Computed values

Q: What does r²SCAN+rVV10 give for triclinic Cd(C2H6OS)2(SCN)2 (space group P-1, No. 2)?
A: The phonon entropy S_ph(50 K) is 68 J/(mol K), the phonon entropy S_ph(100 K) is 167 J/(mol K), the phonon entropy S_ph(200 K) is 324 J/(mol K), the phonon entropy S_ph(298 K) is 446 J/(mol K), the phonon entropy S_ph(600 K) is 721 J/(mol K) and the phonon entropy S_ph(1000 K) is 977 J/(mol K).

Q: What does DFT-r2SCAN give for orthorhombic C3CrSc3 (space group Cmcm, No. 63)?
A: The energy above the convex hull is 20 meV/atom, the cohesive energy (E_coh) is 6.01 eV atom⁻¹, the D(E_F) is 0.34 per eV per atom, the unrenormalised electronic heat capacity coefficient is 5.60 mJ/(mol K²) and the volumetric mass density is 3.95 g/cm3.

Q: What does PBEsol+DMFT give for tetragonal NiPdSb2Sr (space group P4/nmm, No. 129)?
A: The Sommerfeld coefficient is 8.350 mJ/(mol K²).

Q: What does r²SCAN+rVV10 give for monoclinic Pt2STe3 (space group C2/m, No. 12)?
A: The energy above the convex hull is 69 meV/atom, the cohesive energy (E_coh) is 4.17 eV atom⁻¹, the D(E_F) is 0.20 per eV per atom, the unrenormalised electronic heat capacity coefficient is 2.82 mJ/(mol K²), the volumetric mass density is 8.55 g/cm3 and the energy of formation including the spin-orbit interaction is -0.345 eV atom⁻¹.

Q: What does PBEsol+DMFT give for tetragonal NiTi (space group I4/mmm, No. 139)?
A: The Sommerfeld coefficient is 9.060 mJ/(mol K²).

Task: estimate the r²SCAN+rVV10 result for monoclinic AgCd2GaS2Se2 (space group Cm, No. 8).
Answer: phonon entropy S_ph(50 K) 64.8 J/(mol K), phonon entropy S_ph(100 K) 137.6 J/(mol K), phonon entropy S_ph(200 K) 246.4 J/(mol K), phonon entropy S_ph(298 K) 319.2 J/(mol K), phonon entropy S_ph(600 K) 454.4 J/(mol K) and phonon entropy S_ph(1000 K) 555.2 J/(mol K)

Task: estimate the DFT-r2SCAN result for tetragonal CNO2Sc4 (space group I4/mmm, No. 139).
Answer: energy above the convex hull 25 meV/atom, cohesive energy (E_coh) 6.73 eV atom⁻¹, D(E_F) 0.18 per eV per atom, unrenormalised electronic heat capacity coefficient 3.36 mJ/(mol K²) and volumetric mass density 4.31 g/cm3

Task: estimate the DFT-r2SCAN result for barytocalcite barium calcium carbonate (BaCa(CO3)2).
Answer: phonon entropy S_ph(50 K) 19 J/(mol K), phonon entropy S_ph(100 K) 63 J/(mol K), phonon entropy S_ph(200 K) 142 J/(mol K), phonon entropy S_ph(298 K) 202 J/(mol K), phonon entropy S_ph(600 K) 332 J/(mol K) and phonon entropy S_ph(1000 K) 444 J/(mol K)

Task: estimate the DFT-r2SCAN result for cubic PY6Zn23 (space group Fm-3m, No. 225).
Answer: energy above the convex hull 0.0 meV/atom, cohesive energy (E_coh) 2.53 eV atom⁻¹, D(E_F) 0.32 per eV per atom, unrenormalised electronic heat capacity coefficient 22.5 mJ/(mol K²) and volumetric mass density 6.78 g/cm3

Q: What does r²SCAN+DMFT at 600 K with a fixed double counting give for tetragonal Co5Ga4Ge (space group P4/mmm, No. 123)?
A: The percentage of magnetic-ion-derived states at the poorer edge of the DMFT gap E_g, reported as 0 if E_g is zero or set by a wide band is 0.00 % and the electronic heat capacity coefficient by DMFT is 32.2 mJ/(mol K²).

Task: estimate the DFT-r2SCAN result for tetragonal Ga2MnRh4Zn (space group P4/mmm, No. 123).
Answer: energy above the convex hull 0.0 meV/atom, cohesive energy (E_coh) 4.70 eV atom⁻¹, D(E_F) 0.38 per eV per atom, unrenormalised electronic heat capacity coefficient 7.20 mJ/(mol K²) and volumetric mass density 10.33 g/cm3

Task: estimate the PBEsol+DMFT result for tetragonal Co2Gd3Zn (space group P4/mmm, No. 123).
Answer: Sommerfeld coefficient 18.354 mJ/(mol K²)